Computed values

compound, symmetry, case, method, remark, result
xenotime YbPO4, -, at 600 K, r2SCAN meta-GGA, -, lattice thermal conductivity 6.1 W/(m K); isotopically pure lattice thermal conductivity 6.1 W/(m K); lattice thermal conductivity in 100 nm grains 4.4 W/(m K); lattice thermal diffusivity 2.0 mm²/s; isochoric heat capacity 3.11 MJ/(m³ K); heat capacity weighted anharmonic linewidth percent of frequency 2.8
mercury beryllium telluride HgBeTe2, "I-42d, #122", -, "derived from AMSET without the carriers' screening of phonons (r2SCAN's bands fitted to HSE06's, with spin-orbit coupling), and from the phonons' Boltzmann equation (r2SCAN)", -, peak figure of merit with holes at 600 K for the lattice scaled from 300 K 0.577
AlB4N5, "Imm2, #44", -, DFT-LDA, -, theoretical band gap 3.2 eV
Mn-Ru-Ga compound MnRuGa2, "Fm-3m, #225", -, r2SCAN meta-GGA, -, net magnetic moment 0.9 μB/atom
C12H8CdCl2N2, "C2/c, #15", -, r2SCAN+rVV10, -, electron density of states mass 3.7 m_e; effective density of conduction states at 300 K 1.8e+20 per cm³; distance to the next conduction band 0.00 eV; hole mass 9.7 m_e; hole density of states mass 8.5 m_e; effective density of valence states at 300 K 6.2e+20 per cm³
film of Hf (10-10) [P63/mmc] on Nb3Si (120) [P42/n], -, -, r2SCAN+rVV10, -, work of separation 4.41 J/m²; shortest distance across 2.64 Å; contact potential -0.29 eV
KIrZnH6, P312, -, r2SCAN meta-GGA, has imaginary modes, most imaginary phonon frequency -47 cm-1; highest phonon frequency 2142 cm-1
YWMnSi2, I-4m2, -, r2SCAN meta-GGA, -, mean Bader basin volume (Y) 14.9 Å³; mean Bader basin volume (W) 19.3 Å³; mean Bader basin volume (Mn) 12.8 Å³; mean Bader basin volume (Si) 19.1 Å³
La-Ni-Ga compound LaNi2Ga, "Pmma, #51", -, r2SCAN meta-GGA, -, states at the Fermi level per eV per atom of its element (La 5d) 0.55; states at the Fermi level per eV per atom of its element (La 4f) 0.066; states at the Fermi level per eV per atom of its element (Ni 3d) 0.38; states at the Fermi level per eV per atom of its element (Ga 4s) 0.029; states at the Fermi level per eV per atom of its element (Ga 4p) 0.32
Ta7Mo, P4/mmm, -, r2SCAN+rVV10, -, bulk modulus 214 GPa
NaIO3, "P63, #173", -, r2SCAN meta-GGA, without LO-TO splitting, highest zone-center phonon frequency 824 cm-1
Mo3C2H, "P63/mmc, #194", -, r2SCAN meta-GGA, -, net magnetic moment 0.0 μB/atom
tantalum nickel silicide Ta2NiSi, "Amm2, #38", -, r2SCAN meta-GGA, -, nearest neighbours (Ni–Si) 2.25 Å; nearest neighbours (Ta–Ni) 2.60 Å
NaAuS2, P21/c, -, r2SCAN meta-GGA, -, nearest neighbours (Au–S) 2.35 Å; nearest neighbours (Na–S) 2.84 Å
scandium oxide Sc5O6, "C2/m, #12", -, r2SCAN meta-GGA, -, "electrons per atom (filled shells, Sc 3d) 1.5; band centre from the Fermi level (filled shells, Sc 3d) -4.72 eV; electrons per atom (filled shells, O 2p) 5.0; band centre from the Fermi level (filled shells, O 2p) -6.63 eV"
ScZr4TiGe4, P4/m, -, DFT (PBEsol), -, density of states within about 0.2 eV of the Fermi level 0.965 states/eV per atom; shear modulus (Hill average) 81.86 GPa; Young's modulus (Hill average) 202.8 GPa; elastic constant C11 230.5 GPa; elastic constant C12 73.91 GPa; elastic constant C13 88.49 GPa